Computed values

formula; space group; method; G [GPa]; E [GPa]; ν; D_calc [g/cm^3]; bulk modulus under hydrostatic loading [GPa]; universal elastic anisotropy (AU)
Sr3LaPt2; C2/m; DFT-r2SCAN; 13.0; 33.7; 0.30; 6.06; 26.8; 0.87